Computed values

Fe5Pt in Cmmm by DFT-r2SCAN → magnetisation 2.27 T, spin polarisation at Fermi level -31 %
Ba8Ni2Ag in C2/m by DFT-r2SCAN → magnetisation 0.011 T, spin polarisation at Fermi level 4 %
Ba8PdAs2 in C2/m by DFT-r2SCAN → magnetisation 0.030 T, spin polarisation at Fermi level 16 %
RbKPaO4 in I4mm by DFT-r2SCAN → magnetisation 0.087 T, spin polarisation at Fermi level -94 %